Computed values

GLLB-SC run on RbYS2 (R-3m) finished: calculated lowest direct band-gap energy E_dir = 5.055 eV
r²SCAN run on Rb2LiIrF6 (Fm-3m), gap: HSE06, wavelength: 589, thickness: 500 finished: calculated Kane parameter Ep for the transition across the lowest direct bandgap = 0.00 eV
r2SCAN+D4 run on C5H4OS2 (P21) finished: mass density = 1.58 g cm⁻³, formation energy ΔEcp relative to the most competing phases = 288 meV per atom
the Bethe-Salpeter equation (on r2SCAN's bands) run on Na3LiTi2O6 (C2/m) finished: S1 exciton binding energy (BSE) = 1.241 eV, energy offset ΔE of the lowest optically bright exciton from the lowest singlet state = 122 meV, offset above S1 of the lowest singlet exciton that is not optically dark = 122 meV, total oscillator strength per unit volume of the lowest-energy bright exciton = 1.64 per nm³, oscillator strength of the first bright exciton along its strongest polarization direction = 4.9 per nm³, exciton singlet–triplet splitting = 79.4 meV
PBEsol run on YScGaN3 (P3m1) finished: lowest zone-center optical phonon frequency (negative if imaginary) = 94.27 cm-1, direction-averaged optical dielectric constant = 9.759, directionally averaged long-wavelength refractive index = 3.124
r²SCAN run on GdCu6O8Cl (Fm-3m) finished: calculated band gap Eg = 0.00 eV
r²SCAN run on Cu3Mg4ThO12 (Im-3) (remark: the magnetic order is undecided) finished: net spin moment = 0.15 Bohr magnetons per atom
r²SCAN run on LaRuCdH6 (F-43m) finished: heat of formation = -0.33 eV per atom